Calculated properties

r2SCAN meta-GGA run on ilmenite-type AsLiO3 finished: electron Fröhlich coupling constant = 1.96, electron polaron binding energy Ep = 168 meV, polaron mass for electrons = 0.81 m_0, Fröhlich polaron coupling constant for holes = 6.30, average LO phonon energy = 84 meV
r2SCAN meta-GGA run on intermetallic Mg2Rh4InSn [P4/mmm, no. 123] finished: ε2 at 3 eV excluding the intraband (Drude) term = 11, ε2 at 5 eV excluding the intraband (Drude) term = 6.9
r2SCAN with HSE06 band edges run on wurtzite-derived Mg2N3P, vanadium replacing Mg finished: (+3/+2) thermodynamic transition level below the conduction band edge = 5.03 eV, (+2/+1) thermodynamic transition level above the valence band edge = 0.97 eV, (+2/+1) thermodynamic transition level below the conduction band edge = 4.09 eV, (+1/0) thermodynamic transition level above the valence band edge = 2.52 eV, (+1/0) thermodynamic transition level below the conduction band edge = 2.54 eV
PBEsol + spin-orbit coupling run on BaZnSn [P63/mmc] finished: λ = 0.17, partial λ of the lowest three phonon branches relative to λ_tot = 32 %, superconducting transition temperature = 0.00 K, anisotropic superconducting transition temperature = 0.00 K, phonon-enhanced Sommerfeld coefficient = 1.7 mJ/(K² mol of formula units), spin-summed density of states at the Fermi energy = 0.21 per eV per atom
r2SCAN meta-GGA run on CaB12 [Fm-3m] finished: magnetic moment per atom = 0.00 μB/atom
r2SCAN meta-GGA run on intermetallic Sc4ZrAl2 [R-3m, no. 166] finished: bulk modulus = 70 GPa
EAM (force field) run on TaW4 [R-3m], +2% biaxial strain in the (11-20) plane finished: energy difference ΔE with respect to the unstrained lattice = 18.94 meV atom⁻¹, mean in-plane stress σ∥ (positive = tensile) = 9.002 GPa
DD-RSH-CAM run on Ge3N4 [P31c], interstitial Ge finished: (+3/+2) thermodynamic transition level above the valence band edge = 0.06 eV, (+3/+2) thermodynamic transition level below the conduction band edge = 4.47 eV, (+2/+1) thermodynamic transition level above the valence band edge = 3.17 eV, (+2/+1) thermodynamic transition level below the conduction band edge = 1.35 eV, (+1/0) thermodynamic transition level above the valence band edge = 3.80 eV, (+1/0) thermodynamic transition level below the conduction band edge = 0.72 eV